According to RPBE, L10 NbIr has a unit-cell volume (Z = 1) of 32.56 Å³.
At the r2SCAN level, Cs2KCeCl6 in Fm-3m shows a unit cell volume (Z = 4) of 1490 Å³.
According to r2SCAN, Pd2BiTe in #187 has a conventional cell volume of 88.76 Å³ and a number of formula units Z of 1.
At the PET-MAD-S 1.6 (machine-learned potential) level, In4GaAs5 in #82 shows a conventional cell volume (20 atoms) of 544.2 Å³.
According to r2SCAN, BaPtP in #198 has a conventional cell volume of 283.7 Å³ and a number of atoms in the cell of 12.
According to r2SCAN, TiWCu in P4/nmm has a cell volume of 87.46 Å³, a number of formula units Z of 2 and a volume per atom of 14.58 Å³.
According to r2SCAN, K2LaSb3O10 in #34 has a unit cell volume of 896.0 Å³, a number of atoms in the cell of 64 and a volume per atom of 14.00 Å³.
At the PET-OMat-S (machine-learned potential) level, CsCl-type MnHg in #221 shows a cell volume of 36.97 Å³ and a number of formula units Z of 1.
At the r²SCAN+rVV10 level, Ca2Ga2SeS4 in #164 shows a unit cell volume of 208.0 Å³, a number of atoms in the cell of 9 and a volume per atom of 23.11 Å³.
At the r2SCAN level, MgSc2Fe in #123 shows a unit cell volume of 77.11 Å³ and a number of formula units Z of 1.
According to rev-vdW-DF2, orthorhombic neodymium orthoferrite has a volume of the unit cell of 237.4 Å³ and a number of atoms in the cell of 20.
At the r2SCAN level, CaB2C6 in P6/mmm shows a cell volume (9 atoms) of 103.3 Å³.